Computed values

[r²SCAN] V2Pd9In (P4/mmm): volume of the unit cell (12 atoms) = 180.2 Å³, volume per atom = 15.02 Å³
[GGA-PBEsol] Zr2Ag (I4/mmm): volume of the unit cell = 123.5 Å³, number of formula units Z = 2